According to DFT-r2SCAN, beryllium tungstate (BeWO4) (P2/c, monoclinic) has a magnetic moment per formula unit of 0.00 μB.

According to DFT-r2SCAN, GaFe8Ge (P4/m, tetragonal) has a total spin moment per formula unit of 20.71 μB.